First-principles data

Sr5Ti2N6 (C2/c), Li on the Sr site, site (0.04, 0.24, 0.0), multiplicity 8, Wyckoff letter f
functional: r2SCAN with HSE06 band edges
remark: further charges may be stable
unpaired electron number in the q = 0 state: 1
unpaired electron number in the q = -1 state: 0.00

tetragonal BiOCl, O interstitial
functional: r2SCAN+rVV10 with HSE06 band edges
unpaired electron number in the q = +2 state: 0.00
unpaired electron number in the q = +1 state: 1
unpaired electron number in the q = 0 state: 0.00
unpaired electron number in the q = -2 state: 0.00

ilmenite MgSnO3, Sb on the Sn site
functional: r2SCAN with HSE06 band edges
remark: further charges may be stable
unpaired electron number in the q = +1 state: 0.00
unpaired electron number in the q = 0 state: 1

K3NaTh2O6 (C2/c), Nb on the Th site, Wyckoff position 4e at (0, 0.25, 0.25)
functional: r2SCAN with HSE06 band edges
unpaired electron number in the q = +1 state: 0.00
unpaired electron number in the q = 0 state: 1
unpaired electron number in the q = -1 state: 2

Zr5Ti7O24 (Pc), Nb on the Zr site, Wyckoff site 2a, x = 0, y = 0.08, z = 0
functional: r2SCAN with HSE06 band edges
unpaired electron number in the q = +1 state: 0.00
unpaired electron number in the q = 0 state: 1

CaY2O4 (Cmcm), N on O's site, site 4a at 0 0 0
functional: r2SCAN with HSE06 band edges
unpaired electron number in the q = +1 state: 2
unpaired electron number in the q = 0 state: 1
unpaired electron number in the q = -1 state: 0.00

Cu2GaAlSe2S2 (C2), Se vacancy
functional: r2SCAN with HSE06 band edges
unpaired electron number in the q = +2 state: 0.00
unpaired electron number in the q = 0 state: 0.00
unpaired electron number in the q = -1 state: 1
unpaired electron number in the q = -2 state: 0.00

Cs3LiTi7O16 (P1), O vacancy, site 1a at 0.15 0.44 0.23
functional: r2SCAN with HSE06 band edges
remark: further charges may be stable
unpaired electron number in the q = +2 state: 0.00
unpaired electron number in the q = +1 state: 1

Al2Sn(BO3)2F2 (I41/amd), S on the F site
functional: r2SCAN with HSE06 band edges
unpaired electron number in the q = +2 state: 1
unpaired electron number in the q = +1 state: 0.00
unpaired electron number in the q = 0 state: 1
unpaired electron number in the q = -1 state: 0.00

ZnSn2O5 (Cmcm), Sn vacancy
functional: r2SCAN with HSE06 band edges
remark: further charges may be stable
unpaired electron number in the q = +2 state: 0.00
unpaired electron number in the q = +1 state: 1
unpaired electron number in the q = 0 state: 0.00
unpaired electron number in the q = -1 state: 1
unpaired electron number in the q = -2 state: 0.00
unpaired electron number in the q = -3 state: 1

velikite (Cu2HgSnS4), antisite Sn on the Cu sublattice
functional: r2SCAN with HSE06 band edges
remark: further charges may be stable
unpaired electron number in the q = +3 state: 0.00
unpaired electron number in the q = +2 state: 1
unpaired electron number in the q = +1 state: 0.00

chalcopyrite AgInS2 (I-42d), Fe on In's site
functional: r2SCAN with HSE06 band edges
unpaired electron number in the q = 0 state: 5
unpaired electron number in the q = -1 state: 4

AgZn2GaO4 (I-42m), Li on the Zn site
functional: r2SCAN with HSE06 band edges
unpaired electron number in the q = 0 state: 1
unpaired electron number in the q = -1 state: 0.00

24R-SiC, Si interstitial
functional: r2SCAN with HSE06 band edges
remark: further charges may be stable
unpaired electron number in the q = +4 state: 0.00
unpaired electron number in the q = +2 state: 0.00
unpaired electron number in the q = +1 state: 1

In2Si2O7 (C2/m), antisite Si on the In sublattice
functional: r2SCAN with HSE06 band edges
remark: further charges may be stable
unpaired electron number in the q = +1 state: 0.00
unpaired electron number in the q = 0 state: 1

HfTiO4 (I-4m2), O vacancy, site 4e at 0 0 0.21
functional: r2SCAN with HSE06 band edges
remark: further charges may be stable; By its imaginary polar vibration the perfect crystal would distort at 0 K, and these numbers are for the undistorted form
unpaired electron number in the q = +2 state: 0.00
unpaired electron number in the q = +1 state: 1